First-principles data

kesterite Ag2CdSnSe4, temperature: 300, bands: hse06, carriers: holes, doping: 19
functional: derived from AMSET without the carriers' screening of phonons (r2SCAN's bands fitted to HSE06's, with spin-orbit coupling), and from the phonons' Boltzmann equation (r2SCAN)
peak p-type ZT at 300 K with the calculated lattice thermal conductivity: 0.28